{"formula": "InGaAlSbP4", "sg": "Pm", "xc": "HSE06", "unit-cell volume [Å³]": 185.9, "number of formula units Z": 1}
{"formula": "ThSeF2", "sg": "Pmmn", "xc": "SCAN", "cell volume V [Å³]": 137.6, "number of formula units Z": 2}
{"formula": "fluorite-type AuGa2", "xc": "r2SCAN", "unit cell volume [Å³]": 227.2, "number of atoms in the cell": 12}
{"formula": "Nb2S5", "sg": "R-3m", "xc": "r²SCAN+rVV10", "unit cell volume (hexagonal axes, Z = 3) [Å³]": 401.3, "volume per atom [Å³]": 19.11}
{"formula": "Ga3SbAs2", "sg": "P3m1", "xc": "PET-OMAD-S (machine-learned potential)", "volume of the unit cell [Å³]": 147.6, "number of atoms in the cell": 6}
{"formula": "Mg3PAs", "sg": "Pmm2", "xc": "PBEsol", "unit-cell volume (5 atoms) [Å³]": 113.7}
{"formula": "Ti5Co4Ni", "sg": "P4/mmm", "xc": "r2SCAN", "cell volume V [Å³]": 133.6, "number of atoms in the cell": 10}
{"formula": "BaPtZn2Si", "sg": "I4mm", "xc": "PET-OMat-S (machine-learned potential)", "cell volume (Z = 2) [Å³]": 212.3, "volume per atom [Å³]": 21.23}
{"formula": "Tb2Al3Ge4", "sg": "Cmce", "xc": "r2SCAN", "unit cell volume [Å³]": 691.2, "number of atoms in the cell": 36, "volume per atom [Å³]": 19.20}
{"formula": "FrKAu2Te2", "sg": "P-3m1", "xc": "PET-MAD-S 1.6 (machine-learned potential)", "volume of the conventional unit cell (6 atoms) [Å³]": 206.9}
{"formula": "FeAsTe", "sg": "P2_1/c", "xc": "N12", "volume of the unit cell (Z = 4) [Å³]": 202.0, "volume per atom [Å³]": 16.83}
{"formula": "SbNbH8", "sg": "Cmmm", "xc": "PBE+D3(BJ)", "cell volume (Z = 2) [Å³]": 183.4}